Q: What does r2SCAN meta-GGA give for cubic perovskite rubidium lead bromide?
A: The conventional cell volume is 208.2 Å³ and the number of atoms in the cell is 5.

Q: What does optB88-vdW give for Sr2TiTaO6 (#123)?
A: The conventional cell volume is 127.8 Å³ and the number of formula units Z is 1.

Q: What does DFT (PBEsol) give for ordered Sn0.25Ge0.75Se (#8)?
A: The conventional cell volume (16 atoms) is 367.2 Å³.

Task: estimate the DFT (PBEsol) result for BaSr3Li4Sb4 (C2/m).
Answer: conventional cell volume 671.7 Å³ and number of formula units Z 2

Task: estimate the r2SCAN meta-GGA result for In3GaB2P6 (#156).
Answer: conventional cell volume (12 atoms) 239.6 Å³

Q: What does r2SCAN meta-GGA give for Gd6PdGa3 (#8)?
A: The conventional cell volume is 524.0 Å³ and the number of atoms in the cell is 20.

Q: What does r2SCAN meta-GGA give for AgPbCdO4 (Imma)?
A: The conventional cell volume is 413.3 Å³, the number of atoms in the cell is 28 and the volume per atom is 14.76 Å³.

Q: What does r2SCAN meta-GGA give for Fe6BP (#5)?
A: The conventional cell volume is 341.4 Å³ and the number of formula units Z is 4.